Simulation summary

crystal	symmetry	functional	result
In2Pt2Sr	I4/mmm	PET-OMat-S (machine-learned potential)	volume of the conventional unit cell 237.7 Å³; number of formula units Z 2
Sr2InReO6	P21/c	DFT (r2SCAN)	volume of the conventional unit cell 264.0 Å³; number of atoms in the cell 20; volume per atom 13.20 Å³
AlGaSSeTe	P1	DFT (PBEsol)	cell volume 258.6 Å³; number of atoms in the cell 10
Sn4S5TeSe2	Cm	PET-MAD-S 1.6 (machine-learned potential)	unit-cell volume 615.9 Å³; number of atoms in the cell 24
F6RuTl3	Fm-3m	DFT (PBE)	volume of the unit cell (40 atoms) 794.5 Å³; volume per atom 19.86 Å³
NaPd2	Fd-3m	DFT (r2SCAN)	cell volume V (24 atoms) 424.8 Å³; volume per atom 17.70 Å³
ClH2I3Lu2	P3m1	rVV10	volume of the unit cell 192.0 Å³; number of atoms in the cell 8
C16H17NO3S	P-1	r²SCAN+rVV10	unit cell volume 710.6 Å³; number of formula units Z 2
SnSiO4	R-3m	SevenNet-0+D3(BJ) (machine-learned potential)	volume of the unit cell (hexagonal axes, 36 atoms) 804.0 Å³; volume per atom 22.33 Å³
wurtzite MgSe	P63mc	r²SCAN-L	unit cell volume 103.7 Å³; number of atoms in the cell 4; volume per atom 25.92 Å³
GeOSe	P4/nmm	DFT (PBEsol)	volume of the unit cell 113.0 Å³; number of formula units Z 2
InGa2AlO6	R3	MACE-MPA-0+D3(BJ) (machine-learned potential)	unit-cell volume (hexagonal axes) 304.7 Å³; number of formula units Z 3; volume per atom 10.16 Å³
B2NbO8Ta	I-4m2	DFT (r2SCAN)	cell volume 212.6 Å³; number of formula units Z 2; volume per atom 8.860 Å³
NaAgIn2Se3Te	P1	hybrid DFT (HSE06)	cell volume V 247.8 Å³; number of formula units Z 1; volume per atom 30.98 Å³
Ta8Zn	I4/mmm	DFT (PBEsol)	volume of the conventional unit cell 311.2 Å³; number of formula units Z 2; volume per atom 17.29 Å³
As2Ge2HfZr	P4mm	DFT (r2SCAN)	volume of the unit cell 111.9 Å³; number of formula units Z 1
ScAlRh2	Immm	DFT (r2SCAN)	conventional cell volume 118.2 Å³; number of formula units Z 2; volume per atom 14.78 Å³
K3LaSe6Tb2	C2/m	r²SCAN+rVV10	unit cell volume (24 atoms) 713.0 Å³
GeN2Sr	Pbca	DFT (r2SCAN)	cell volume 924.8 Å³; number of formula units Z 16
CeIrSb	Pnma	DFT (r2SCAN)	volume of the conventional unit cell (12 atoms) 268.9 Å³
MnNiP2	P-3m1	PET-OMat-S (machine-learned potential)	cell volume (4 atoms) 50.28 Å³; volume per atom 12.57 Å³
HfLaO6Ta	Pna21	DFT (r2SCAN)	volume of the unit cell (36 atoms) 482.0 Å³
Ru	Fm-3m	DFT (LDA)	unit cell volume (4 atoms) 52.54 Å³
A15 SbTa3	-	AM05	conventional cell volume 143.3 Å³; number of formula units Z 2